DFT results

r2SCAN with the coupling to phonons predicts that Mg2HfB6 [P6/mmm] has an electronic heat capacity coefficient γ_el (r2SCAN functional) of 5.48 mJ/(mol K²).

r2SCAN with the coupling to phonons gives Lu2Ir3Si5 [Ibam] an electronic heat capacity coefficient γ_el (r2SCAN functional) of 10.88 mJ/(mol K²).

r2SCAN with the coupling to phonons predicts that Zr3In [Pm-3m] has an electronic heat capacity coefficient γ_el (r2SCAN functional) of 8.93 mJ/(mol K²).